DFT results

Calculations on Mg2SnSiN4 [I-42m, no. 121] with r2SCAN-L yield a unit-cell volume of 192.8 Å³ and a number of formula units Z of 2.

With optB88-vdW, we obtain for ZrS2 [C2/m, no. 12] a unit cell volume (18 atoms) of 409.4 Å³.

With BLYP, we obtain for SmNbO4 [C2/c] a conventional cell volume (Z = 4) of 332.9 Å³ and a volume per atom of 13.87 Å³.

With LDA, we obtain for NbCo2Ir [Fm-3m, no. 225] a volume of the unit cell (Z = 4) of 201.6 Å³ and a volume per atom of 12.60 Å³.

With r²SCAN, we obtain for Sr2NiGa3Ge4 [P-4m2, no. 115] a unit cell volume (Z = 1) of 203.6 Å³ and a volume per atom of 20.36 Å³.

With GGA-PBEsol, we obtain for Ti [Fm-3m] a unit-cell volume (4 atoms) of 66.64 Å³.

With GGA-PBEsol, we obtain for KInTe2 [I4/mcm, no. 140] a unit cell volume (16 atoms) of 532.0 Å³.

With r²SCAN, we obtain for RbYF4 [P4/mmm] a cell volume V of 96.98 Å³ and a number of formula units Z of 1.